With PBEsol, we obtain for rhombohedral Na4ZnAsP [R3m] a cell volume (hexagonal axes) of 536.9 Å³ and a number of atoms in the cell of 21.